Pa3Y4As7 (I4/mmm)
functional: r2SCAN meta-GGA
remark: the magnetic order is undecided
total spin moment: 1.33 μB per formula unit

V2SSeTe2 (P3m1)
functional: rVV10+SOC
remark: another spin order may be lower
magnetic moment: 2.15 μB per formula unit

ZnCa3Sr (Cm)
functional: r2SCAN meta-GGA
total magnetic moment: 0.12 μB/formula unit

B2P2H7F3 (P1)
functional: r2SCAN+rVV10
net magnetisation: 0.00 μB per formula unit